DFT results

We ran r²SCAN on Ti11Sb5 (I422) and found that its energy above hull is 20 meV/atom, its cohesive energy is 4.52 eV/atom, its states at Fermi level is 0.90 per eV per atom, its unenhanced Sommerfeld coefficient is 33.9 mJ/(mol K²), its density is 6.40 g/cm³ and its formation energy with spin-orbit coupling is -0.503 eV/atom.